Computed values

Q: What does r²SCAN give for amorphous Zn34In30Zr25Ga11 oxide (remark: a learned potential made the glass)?
A: The static dielectric constant is 17.138.

Task: estimate the r²SCAN result for amorphous La60Ta40 oxide (remark: a learned potential made the glass).
Answer: static dielectric constant 20.5

Task: estimate the r²SCAN result for amorphous Si54Al23Zr23 oxynitride with 9% N (remark: a learned potential made the glass).
Answer: static dielectric constant 7.849

Q: What does r²SCAN give for amorphous 73.9Al2O3–26.1SiO2 (mol%) (remark: a learned potential made the glass)?
A: The static dielectric constant is 8.495.

Task: estimate the r²SCAN result for amorphous Ti57Te43 oxide (remark: a learned potential made the glass).
Answer: static dielectric constant 24.921

Task: estimate the r²SCAN result for amorphous Ge37Sb25S38 (remark: a learned potential made the glass).
Answer: static dielectric constant 20.476

Q: What does r²SCAN give for amorphous 56.2ZnO–20.8GeO2–18.7SnO2–4.2In2O3 (mol%) (remark: a learned potential made the glass)?
A: The static dielectric constant is 13.191.

Q: What does r²SCAN give for amorphous 75.7Ta2O5–11.2Bi2O3–13.1ZrO2 (mol%) (remark: a learned potential made the glass)?
A: The static dielectric constant is 21.956.

Task: estimate the r²SCAN result for amorphous 46.5In2O3–45MgO–8.5Ga2O3 (mol%) (remark: a learned potential made the glass).
Answer: static dielectric constant 14.548

Task: estimate the r²SCAN result for amorphous Si58H42 at 1.818 g/cm³ (remark: a learned potential made the glass).
Answer: static dielectric constant 9.430

Q: What does r²SCAN give for amorphous 52Ta2O5–48Y2O3 (mol%) (remark: a learned potential made the glass)?
A: The static dielectric constant is 19.646.

Task: estimate the r²SCAN result for amorphous Si84Mg16 oxynitride with 30% N (remark: a learned potential made the glass).
Answer: static dielectric constant 6.16